Simulation summary

r²SCAN predicts that CaY2S4 [Pnma] (at 300 K) has a frequency below which heat is carried in 100 nm grains (50%) of 71 cm-1 and a frequency below which heat is carried in 100 nm grains (90%) of 167 cm-1.